| formula | space group | method | result |
|---|---|---|---|
| Ta-Nb-Ru compound TaNb3Ru4 | #65 | DFT-PBEsol | unit cell volume 247.2 Å³; number of formula units Z 2 |
| Ba2V2Te2O11 | P21/m | optB86b-vdW | unit cell volume 546.7 Å³; number of formula units Z 2 |
| Ru-Cu compound Ru5Cu3 | #229 | DFT-PBEsol | unit cell volume 206.3 Å³; number of atoms in the cell 16 |
| zincochromite (zinc chromite) | - | LAK | unit cell volume (Z = 8) 594.7 Å³; volume per atom 10.62 Å³ |